{"compound": "hexagonal ZnTe", "space_group": "No. 186", "method": "MACE-MPA-0 (machine-learned potential)", "unit cell volume (4 atoms) [Å³]": 119.7, "volume per atom [Å³]": 29.92}
{"compound": "SnSiGe2", "space_group": "No. 156", "method": "PET-MAD-S 1.6 (machine-learned potential)", "unit cell volume [Å³]": 100.3, "number of formula units Z": 1, "volume per atom [Å³]": 25.08}
{"compound": "Hf4Zr2TiCrN4", "space_group": "Imm2", "method": "GGA-PBEsol", "unit cell volume (24 atoms) [Å³]": 338.3}
{"compound": "NaZr2BiTe2", "space_group": "R-3m", "method": "LDA", "unit cell volume (hexagonal axes) [Å³]": 478.3, "number of formula units Z": 3}
{"compound": "Sr2Ga2Al2Te5S3", "space_group": "No. 1", "method": "r²SCAN", "unit cell volume [Å³]": 424.3, "number of atoms in the cell": 14}
{"compound": "Sb3GaN4", "space_group": "No. 156", "method": "MACE-MPA-0 (machine-learned potential)", "remark": "doubtful: it relaxed to a cell whose proportions differ from the given one's by over 8%", "unit cell volume (Z = 1) [Å³]": 167.5}
{"compound": "FeB-type YNi", "method": "PET-MAD-S 1.6 (machine-learned potential)", "unit cell volume [Å³]": 160.3, "number of formula units Z": 4, "volume per atom [Å³]": 20.04}
{"compound": "ZnMo3Se4", "space_group": "No. 1", "method": "r²SCANh", "unit cell volume [Å³]": 321.0, "number of atoms in the cell": 16}
{"compound": "Zn5Se2Te3", "space_group": "No. 8", "method": "r²SCAN", "unit cell volume [Å³]": 522.2, "number of formula units Z": 2}
{"compound": "K2Te", "space_group": "No. 225", "method": "GGA-PBE", "unit cell volume (12 atoms) [Å³]": 561.4}
{"compound": "Sr3Ni4Zn4", "space_group": "No. 217", "method": "r²SCAN", "unit cell volume [Å³]": 425.9, "number of formula units Z": 2}
{"compound": "AlGaO3", "space_group": "R3c", "method": "r²SCAN", "unit cell volume (hexagonal axes) [Å³]": 271.2, "number of formula units Z": 6, "volume per atom [Å³]": 9.039}
{"compound": "zinc blende BAs", "method": "r²SCAN", "unit cell volume (8 atoms) [Å³]": 109.5}
{"compound": "NbAgCu4", "space_group": "F-43m", "method": "HSE06", "unit cell volume (24 atoms) [Å³]": 325.4}
{"compound": "VGeO4", "space_group": "Pmmn", "method": "r²SCAN", "unit cell volume [Å³]": 229.2, "number of formula units Z": 4}
{"compound": "In2Ga5Sb7", "space_group": "No. 160", "method": "r²SCAN", "unit cell volume (hexagonal axes, Z = 3) [Å³]": 1288}
{"compound": "Fe5Pt3", "space_group": "No. 119", "method": "GGA-PBEsol", "unit cell volume [Å³]": 207.1, "number of formula units Z": 2, "volume per atom [Å³]": 12.94}
{"compound": "Ge", "method": "LDA", "unit cell volume (8 atoms) [Å³]": 182.2}
{"compound": "MnIn2I4", "space_group": "No. 121", "method": "r²SCAN+U+rVV10", "unit cell volume [Å³]": 565.2, "number of atoms in the cell": 14}
{"compound": "NaLuTe2", "space_group": "No. 166", "method": "r²SCAN+rVV10", "unit cell volume (hexagonal axes) [Å³]": 360.5, "number of formula units Z": 3}
{"compound": "Ta5Ti", "space_group": "P-6m2", "method": "EAM (force field)", "unit cell volume [Å³]": 105.4, "number of atoms in the cell": 6, "volume per atom [Å³]": 17.57}
{"compound": "Ti8Mo4CN3", "space_group": "P-3m1", "method": "GGA-PBEsol", "unit cell volume [Å³]": 205.6, "number of atoms in the cell": 16}
{"compound": "Co2WGe2", "space_group": "No. 69", "method": "LDA", "unit cell volume [Å³]": 259.2, "number of formula units Z": 4}
{"compound": "Mn6PtInN2", "space_group": "Fm-3m", "method": "r²SCAN", "unit cell volume (Z = 4) [Å³]": 518.4}
{"compound": "rock salt AgCl", "space_group": "No. 225", "method": "PET-OMAD-S (machine-learned potential)", "unit cell volume [Å³]": 161.6, "number of atoms in the cell": 8}
{"compound": "SnSTe", "space_group": "No. 24", "method": "MACE-MPA-0 (machine-learned potential)", "unit cell volume (12 atoms) [Å³]": 418.8}
{"compound": "CdMnS2", "space_group": "Pmm2", "method": "r²SCAN", "remark": "not the ground state", "unit cell volume (Z = 3) [Å³]": 285.0}
{"compound": "Sc5Sb4Se", "space_group": "No. 87", "method": "r²SCAN", "unit cell volume [Å³]": 490.8, "number of atoms in the cell": 20}
{"compound": "Y6WO12", "space_group": "No. 148", "method": "MACE-MPA-0 (machine-learned potential)", "unit cell volume (hexagonal axes) [Å³]": 798.5, "number of formula units Z": 3}
{"compound": "K2MgGeSe4", "space_group": "No. 121", "method": "vdW-DF2", "unit cell volume [Å³]": 473.4, "number of atoms in the cell": 16}
{"compound": "Ni5Co4Se8", "space_group": "No. 216", "method": "GGA-PBE", "unit cell volume [Å³]": 1150, "number of formula units Z": 4}
{"compound": "Hf2PtS4Se2", "space_group": "P3m1", "method": "LDA", "unit cell volume [Å³]": 186.3, "number of atoms in the cell": 9}